At the HSE06 level, F replacing O in huntite-type neodymium gallium borate (atomic position 9e: 0.85, 0, 0.5) (remark: further charges may be stable; 4f levels left out) shows a (+1/−1) CTL above the VBM of 5.20 eV and a (+1/−1) CTL below the CBM of 1.44 eV.

According to HSE06, Ag2HgAuF8 in #2 has a theoretical energy band gap of 0.00 eV.

According to r2SCAN+rVV10 shifted to the HSE06 gap, C21H25NO6 in P1 has an energy at which direct absorption first reaches 1 per micrometre of 4.35 eV, a theoretical absorption onset energy minus bandgap of 0.00 eV, an energy at which direct absorption first reaches 10 per micrometre of 4.36 eV, a direct optical absorption coefficient α at λ = 589 nm of 0.00 per μm and a limiting efficiency of a 0.5-micrometre-thick solar cell based on the direct absorption spectrum of 0.0 %.

At the r²SCAN level, Ti2Ir2Au in #127 shows a formation enthalpy of -0.73 eV atom⁻¹.

At the PBEsol + spin-orbit coupling level, RhSn in #198 shows a λep of 0.14, a percentage of the electron-phonon coupling constant λ from the three lowest branches of 18 %, a superconducting Tc of 0.00 K, a superconducting Tc from anisotropic theory of 0.00 K, an electronic specific heat coefficient γ including electron-phonon enhancement of 1.3 mJ/(K² mol of formula units) and a N_↑(EF) + N_↓(EF) of 0.24 per eV per atom.

At the DD-RSH-CAM level, a Te self-interstitial in ordered MgTe0.5Se0.5 in #156 shows a (+3/+2) CTL above the VBM of 0.02 eV, a (+3/+2) CTL below the CBM of 3.37 eV, a (+2/+1) CTL above the VBM of 0.58 eV, a (+2/+1) CTL below the CBM of 2.80 eV, a (+1/0) CTL above the VBM of 0.86 eV and a (+1/0) CTL below the CBM of 2.52 eV.

At the r²SCAN level, Cu2Cr3TiS8 in #166 shows an average Cu vibrational frequency ωav of 147 1/cm, an average Cr vibrational frequency ωav of 218 1/cm, an average Ti vibrational frequency ωav of 175 1/cm and an average S vibrational frequency ωav of 271 1/cm.

At the r2SCAN+rVV10 level, a (2 1 0)-oriented BaIn2As2 surface in #10 (terminated by In over 2 In, from the bulk band edges) shows a surface IP of 3.53 eV.